CaMg$_{2}$GaN$_{3}$ (Imm2) | hybrid DFT (HSE06) | calculated minimum direct band gap 2.50 eV